DFT (r2SCAN) run on Sr2Pd2Al (space group Fdd2) finished: convex hull distance ΔE_hull = 0.0 meV atom⁻¹, cohesive energy of the solid = 3.76 eV per atom, electronic density of states at the Fermi level N(E_F) = 0.54 per eV per atom, unrenormalised electronic heat capacity coefficient = 6.30 mJ/(mol K²), crystallographic density D_x = 5.59 g/cm³
DFT (r2SCAN) run on GaNb2Ru3 (space group P4/mmm) finished: convex hull distance ΔE_hull = 100 meV atom⁻¹, cohesive energy of the solid = 6.16 eV per atom, electronic density of states at the Fermi level N(E_F) = 0.74 per eV per atom, unrenormalised electronic heat capacity coefficient = 10.44 mJ/(mol K²), crystallographic density D_x = 10.29 g/cm³
DFT (r2SCAN) run on Ta2Pd9Au (space group P4/mmm) finished: convex hull distance ΔE_hull = 1 meV atom⁻¹, cohesive energy of the solid = 5.09 eV per atom, electronic density of states at the Fermi level N(E_F) = 0.20 per eV per atom, unrenormalised electronic heat capacity coefficient = 5.5 mJ/(mol K²), crystallographic density D_x = 13.67 g/cm³, formation energy per atom including spin-orbit coupling = -0.402 eV per atom
DFT (r2SCAN) run on CCa2GeNi6 (space group R-3m) finished: convex hull distance ΔE_hull = 0.0 meV atom⁻¹, cohesive energy of the solid = 4.62 eV per atom, electronic density of states at the Fermi level N(E_F) = 0.41 per eV per atom, unrenormalised electronic heat capacity coefficient = 9.6 mJ/(mol K²), crystallographic density D_x = 6.18 g/cm³
DFT (r2SCAN) run on Ge5Mn2Zr4 (space group Ibam) finished: convex hull distance ΔE_hull = 50 meV atom⁻¹, cohesive energy of the solid = 5.09 eV per atom, electronic density of states at the Fermi level N(E_F) = 0.38 per eV per atom, unrenormalised electronic heat capacity coefficient = 9.9 mJ/(mol K²), crystallographic density D_x = 7.18 g/cm³
DFT (r2SCAN) run on AsCo4Ge3La2 (space group P4mm) finished: convex hull distance ΔE_hull = 60 meV atom⁻¹, cohesive energy of the solid = 4.72 eV per atom, electronic density of states at the Fermi level N(E_F) = 0.60 per eV per atom, unrenormalised electronic heat capacity coefficient = 14.0 mJ/(mol K²), crystallographic density D_x = 7.78 g/cm³
DFT (r2SCAN) run on AgCa3Sn12 (space group P4/mmm) finished: convex hull distance ΔE_hull = 122 meV atom⁻¹, cohesive energy of the solid = 3.20 eV per atom, electronic density of states at the Fermi level N(E_F) = 0.37 per eV per atom, unrenormalised electronic heat capacity coefficient = 13.9 mJ/(mol K²), crystallographic density D_x = 6.52 g/cm³, formation energy per atom including spin-orbit coupling = -0.187 eV per atom
DFT (r2SCAN) run on Y2Ir4GaSi3 (space group P-4m2) finished: convex hull distance ΔE_hull = 9 meV atom⁻¹, cohesive energy of the solid = 6.44 eV per atom, electronic density of states at the Fermi level N(E_F) = 0.54 per eV per atom, unrenormalised electronic heat capacity coefficient = 12.7 mJ/(mol K²), crystallographic density D_x = 10.86 g/cm³, formation energy per atom including spin-orbit coupling = -1.072 eV per atom